HISS gives V<sub>2</sub>Zn<sub>3</sub> (No. 2) (remark: doubtful) a volume of 14.6 Å³/atom.
r²SCAN predicts that Li<sub>2</sub>EuGe (No. 59) has a volume of 22.0 Å³/atom.
r²SCAN predicts that Ag<sub>2</sub>MnGeS<sub>4</sub> (No. 121) has a shear modulus of 16.7 GPa, a Young's modulus of 45.9 GPa, a Poisson ratio of 0.38, a density of 4.43 g/cm³, a hydrostatic bulk modulus of 61.9 GPa and a universal anisotropy index of 0.73.
HSE gives the point defect Va<sub>Si</sub> in Li<sub>5</sub>La<sub>5</sub>Si<sub>4</sub>N<sub>12</sub> (No. 117) a transition level above valence band (+2/+1) of 1.65 eV, a transition level below conduction band (+2/+1) of 1.89 eV, a transition level above valence band (-2/-4) of 2.28 eV and a transition level below conduction band (-2/-4) of 1.25 eV.
r²SCAN gives YRh2Si2 (P4/nmm) a unscreened plasma energy of free electrons of 4.37 eV, a least unscreened plasma energy over polarisations of 3.04 eV, a lowest plasmon of 18.76 eV, a plasmonic quality −ε1/ε2 at 633 nm of 0.03, a sunlight absorbed by an opaque piece of 41 % and a daylight through a 10 nm film of 33 %.
r²SCAN+rVV10 gives Ba<sub>3</sub>Se<sub>2</sub>S (No. 15) an energy above hull of 6 meV/atom, a cohesive energy of 4.93 eV/atom and a density of 4.77 g/cm³.
r²SCAN+rVV10 gives NaLa<sub>4</sub>Se<sub>5</sub> (No. 87) a formation energy of -2.17 eV/atom.
r²SCAN gives Pd<sub>2</sub>P<sub>2</sub>O<sub>7</sub> (No. 15) a field gradient Vzz (P) of 5.05 ×10²¹ V/m² and a field gradient's asymmetry (P) of 0.80.
r²SCAN gives Ti<sub>4</sub>NbCo<sub>5</sub> (No. 123) a bulk modulus of 166 GPa.
r²SCAN gives Cs<sub>2</sub>Co<sub>3</sub>(N<sub>3</sub>)<sub>8</sub> (No. 14) a net magnetic moment of 0.00 μB/atom.
r²SCAN+U+rVV10 predicts that TlNiRuCl6 (P312) has a net magnetic moment of 0.00 μB/atom.
a hydrogen-like model (on r²SCAN+rVV10's band mass) predicts that the point defect Ga<sub>Cd</sub> in Cd<sub>4</sub>TeSe<sub>2</sub>S (No. 121) (remark: a hydrogen-like estimate) has a defect's donor level by HSE06, below the conduction-band bottom of 0.02 eV and a defect's deepest level by HSE06, from the nearer band edge of 0.02 eV.
r²SCAN+rVV10 gives PbSnAt<sub>4</sub> (No. 10) an energy above hull of 0.0 meV/atom, a density of 7.40 g/cm³ and a formation energy with spin-orbit coupling of -0.352 eV/atom.
r²SCAN+rVV10 predicts that YSnTe<sub>3</sub> (No. 12) has a states at Fermi level with spin-orbit coupling of 0.07 per eV per atom.
r²SCAN gives KPb<sub>2</sub>IrO<sub>6</sub> (No. 58) a states at the Fermi level per eV per atom of its element (Pb 6s) of 0.10, a states at the Fermi level per eV per atom of its element (Pb 6p) of 0.079, a states at the Fermi level per eV per atom of its element (Ir 5d) of 0.60 and a states at the Fermi level per eV per atom of its element (O 2p) of 0.15.
rVV10 predicts that HfTi<sub>4</sub>S<sub>4</sub>Se<sub>6</sub> (No. 156) (uniaxial ε_[1-100] = -3.6%, ε<sub>⊥</sub> = 0) has a lowest optical phonon at the zone centre (negative if imaginary) of 15.68 cm⁻¹.